Crystal  Space group  Case  Theory  κ_ph ∥ a [W/m·K]  b-axis lattice thermal conductivity [W/m·K]  Lattice thermal conductivity along [001] [W/m·K]
Cs3Tb2Br9  R-3c  at 300 K  r2SCAN+rVV10  0.27  0.27  0.32